Simulation summary

At the r²SCAN+rVV10 level, CdSnAsP (I212121) shows an As 4s-band center vs. VBM (occupied states) of -10.69 eV, an As 4p PDOS per atom integrated over occupied states of 4.0, an As 4p-band center vs. VBM (occupied states) of -2.50 eV, a P 3p PDOS per atom integrated over occupied states of 4.1 and a P 3p-band center vs. VBM (occupied states) of -2.73 eV.
According to r²SCAN+U, the sodium copper titanium oxide Na$_{5}$Cu$_{3}$Ti$_{4}$O$_{12}$ (C2/m) (window: 50 140) (remark: with a line 92% as strong at 109 cm⁻¹) has a ν of the strongest IR band within 50–140 cm⁻¹ of 103 cm^-1.
According to HSE06+TS (on r²SCAN+rVV10's structures), CN$_{2}$Pb (Pnma) (scheme: MBD-FI, parts: layers) has an interlayer binding energy at the HSE06+TS level of 22.2 meV/Å².
At the HSE06 + SOC level, p-type conduction in rubidium scandium sulfide RbScS$_{2}$ (R$\bar{3}$m) shows a S (900 K, doping 1e+18 cm⁻³) of 689 μV K⁻¹, a S (900 K, doping 1e+19 cm⁻³) of 491 μV K⁻¹, a S (900 K, doping 1e+20 cm⁻³) of 296 μV K⁻¹ and a S (900 K, doping 1e+21 cm⁻³) of 120 μV K⁻¹.
At the r²SCAN level, Sc3AuN (Pm-3m) shows an intensity reflection coefficient at 450 nm of 42 %, an intensity reflection coefficient at 550 nm of 50 %, an intensity reflection coefficient at 633 nm of 41 % and an intensity reflection coefficient at 650 nm of 39 %.
According to r²SCAN, NiAl (R-3) has an intraband plasma frequency of 2.54 eV, an RMS Fermi velocity of 3.28 ×10⁵ m/s, a product of electrical resistivity ρ and carrier mean free path λ of 27.2 ×10⁻¹⁶ Ω m², a minimum unscreened plasma frequency of 2.21 eV, a maximum Drude plasma frequency of 3.09 eV and a product of bulk resistivity and mean free path (ρ$_{0λ}$) along the optimal axis of 18.6 ×10⁻¹⁶ Ω m².
According to r²SCAN, Zr6IrSn2 (P-62m) has a Zr 4d PDOS per atom integrated over occupied states of 3.1, a normalized first moment of the occupied Zr 4d projected density of states about E$_{F}$ of -1.63 eV, an Ir 5d PDOS per atom integrated over occupied states of 7.8, a normalized first moment of the occupied Ir 5d projected density of states about E$_{F}$ of -3.38 eV, a Sn 5s PDOS per atom integrated over occupied states of 1.3 and a normalized first moment of the occupied Sn 5s projected density of states about E$_{F}$ of -7.84 eV.
According to HSE06, the (100) surface of Y2Mo2Ge2C (C2/m) (13.7 Å film) has a vacuum work function of 3.40 eV.